DD-r2SCANH predicts that Mg2Ti3O8 in Pmn21 has a DD-r2SCANH minimum direct gap minus fundamental gap of 0.26 eV.
DD-r2SCANH with spin-orbit coupling predicts that InGaF6 in R-3 has a DD-r2SCANH minimum direct gap minus fundamental gap of 0.07 eV.
DD-r2SCANH with spin-orbit coupling gives CsNa3Li12Si4O16 in I4/m a DD-r2SCANH minimum direct gap minus fundamental gap of 0.09 eV.